formula; space group; case; theory; remark; result
CuF₆MgNa; P312; -; r²SCAN+rVV10; -; largest local magnetic moment (spin contribution) 1.230 Bohr magnetons
V2Se2BrCl; Pm; -; r²SCAN+D3(BJ); -; largest local magnetic moment (spin contribution) 1.971 Bohr magnetons
F₆HfMn; P1̄; -; vdW-DF2; -; largest local magnetic moment (spin contribution) 4.572 Bohr magnetons
C₄H₁₂Br₄FeP; F4̄3m; -; DFT (r2SCAN); -; largest local magnetic moment (spin contribution) 3.837 Bohr magnetons
C4H12Cl2CoN20; P4nc; at 16 GPa; hybrid DFT (HSE06); -; largest local magnetic moment (spin contribution) 0.872 Bohr magnetons
F₅Fr₂OV; I4mm; nitrogen dopant on an oxygen site, 1 of 4 replaced; GAM; doubtful: the run may have ended in a false, metastable or unconverged electronic or spin state; largest local magnetic moment (spin contribution) 0.734 Bohr magnetons
Co₅Cu₃O₈; C2/m; -; DFT (r2SCAN); -; largest local magnetic moment (spin contribution) 2.620 Bohr magnetons
F₂Fe₂OPb₂S₂; I4/mmm; -; hybrid DFT (HSE06); -; largest local magnetic moment (spin contribution) 3.485 Bohr magnetons
Co₃O₆Rb; -; (010) slab, approximately 13 Å thick, indexed in the ordered unit cell, with Rh on the outermost Co sites; DFT (r2SCAN); -; largest local magnetic moment (spin contribution) 0.553 Bohr magnetons
CsVSe2; C2/c; (001) surface, 10.6 Å film; r²SCAN+rVV10; -; largest local magnetic moment (spin contribution) 1.941 Bohr magnetons
CuTe₂V; P2₁/m; 90-degree spiral spin configuration; DFT (LDA); -; "largest local magnetic moment (spin contribution) 1.326 Bohr magnetons; E − E(FM start) 3.112 meV per V atom"
K4Na2AsBi; P-6m2; S substituting for As, 1 in 4; HSEsol; -; largest local magnetic moment (spin contribution) 0.011 Bohr magnetons